Crystal, Space group, Theory, Result
Ag4In3, "I4/mmm, #139", MACE-MPA-0 (machine-learned potential), unit-cell volume 289.8 Å³; number of formula units Z 2; volume per atom 20.70 Å³
Cd2Hg4SOTe4, C2, PBEsol, unit-cell volume (Z = 2) 697.0 Å³; volume per atom 29.04 Å³